Calculated properties

VWCr₂ (No. 216) was studied in r²SCAN, where its V magnetic moment equals 0.92 μ_B and its W magnetic moment equals -0.42 μ_B.

CeNi₂P₂ (No. 139) was studied in r²SCAN, where its imaginary dielectric function ε2 (interband only) at 0.5 eV equals 45, its imaginary dielectric function ε2 (interband only) at 0.75 eV equals 64, its imaginary dielectric function ε2 (interband only) at 1 eV equals 42, its imaginary dielectric function ε2 (interband only) at 1.25 eV equals 29, its imaginary dielectric function ε2 (interband only) at 1.5 eV equals 22 and its imaginary dielectric function ε2 (interband only) at 2 eV equals 16.

SnGe₃Te₄ (No. 160) was studied in r²SCAN+rVV10, where its mean atomic volume equals 28.8 Å^3/atom.

Within HSEsol, U₂Co₃Si (No. 194) ((0001) biaxial strain, ε = +3.6%) is found to have a magnetic moment of 0.45 μ_B/atom.

Within GGA-PBEsol, CaHfN2 (R-3m) is found to have an enthalpy of formation of -1.70 eV atom⁻¹.

Within r²SCAN, Ca2CoRh2Ir2B4 (Fmmm) is found to have a volume-specific absorption cross-section σ_abs/V of a small sphere in H₂O (400–700 nm) of 16 μm²/μm³ and a volume-specific absorption cross-section σ_abs/V of a small sphere in H₂O (700–1350 nm) of 4.3 μm²/μm³.

Within HSE, the B_Be–V_O center in wurtzite beryllium oxide (remark: B_Be–v_O(-5) can rearrange into a lower defect; B_Be–v_O(-5) is lower with its parts further apart; some electrons of B_Be–v_O(-5) may be the host's own; B_Be–v_O(-5) may not be converged; B_Be–v_O can rearrange into a lower defect) is found to have a total magnetization for charge state q = -5 of 0 μ_B.

Within r²SCAN, chromium disilicide (No. 70) is found to have a C44 of 154 GPa, a C55 of 182 GPa and a C66 of 185 GPa.

Electrons in CsMo3Se3 (P63/m) was studied in r²SCAN + spin-orbit coupling (remark: The undoped crystal's own electrons and holes change the coefficient by 10 μV/K or more up to 10²⁰ per cm³ at 300 K, up to 10²⁰ at 600 K and up to 10²¹ at 900 K, and the second set's often at heavier doping and lower temperature too. Those values hang on the gap, and on giving electrons and holes the same relaxation time. r2SCAN usually makes a gap too narrow. HSE06 gives these bands a gap of 0.02 eV), where its Seebeck coefficient S at T = 300 K and doping concentration 1e+18 cm⁻³ equals -2 μV K⁻¹, its Seebeck coefficient S at T = 300 K and doping concentration 1e+19 cm⁻³ equals -6 μV K⁻¹ and its Seebeck coefficient S at T = 300 K and doping concentration 1e+21 cm⁻³ equals -22 μV K⁻¹.

NbVMoRu (No. 216) was studied in r²SCAN, where its mean atomic volume equals 15.0 Å^3/atom.

W₂Co₃Al (No. 65) ((001) plane strained biaxially by -3.6%, remaining dimensions unchanged) was studied in TM, where its density of electronic states g(E) within roughly 0.2 eV on either side of the Fermi level equals 0.745 states/eV per atom.

Within HSE06 + spin-orbit coupling, CdTe/CdSe0.5625Te0.4375 on CdTe(001) is found to have a conduction band discontinuity ΔEc (positive if higher in CdSe₀.₅₆₂₅Te₀.₄₃₇₅) of -0.411 eV, a valence band discontinuity ΔEv (positive if higher in CdTe) of 0.177 eV, a calculated bandgap of CdTe of 1.27 eV and a calculated bandgap of CdSe₀.₅₆₂₅Te₀.₄₃₇₅ of 1.03 eV.

Within r²SCAN, Mn₅B₆ (No. 65) is found to have a volumetric mass density of 6.24 g cm⁻³, a formation energy ΔEcp relative to the most competing phases of 17 meV per atom, a cohesive energy Ec of 5.26 eV atom⁻¹ and a DOS at the Fermi level of 0.29 per eV per atom.

Within GGA-PBEsol, CrMoNi₈ (No. 83) is found to have a lowest zone-centre optic mode frequency (negative when imaginary) of 160.2 cm-1.

CdAlAsSe (No. 160) was studied in r²SCAN, where its enthalpy of formation equals -0.68 eV atom⁻¹.

Within r²SCAN, Sc₈GeAs₃Te₄ (No. 166) is found to have a real part of the dielectric function at 633 nm of 6.7 and an imaginary part of the dielectric constant at a wavelength of 633 nm of 11.